{"compound": "KInSiS4", "space_group": "Cmcm", "method": "r²SCAN+rVV10", "enthalpy of formation [eV per atom]": -1.0}
{"compound": "Au3ZnGa2", "space_group": "Pmmn", "method": "DFT (r2SCAN)", "enthalpy of formation [eV per atom]": -0.2}
{"compound": "Ir4Zn2InSn", "space_group": "P4/mmm", "method": "DFT (r2SCAN)", "enthalpy of formation [eV per atom]": -0.2}
{"compound": "SmPd2Al3", "space_group": "P6/mmm", "method": "r²SCAN+D4", "enthalpy of formation [eV per atom]": -0.9}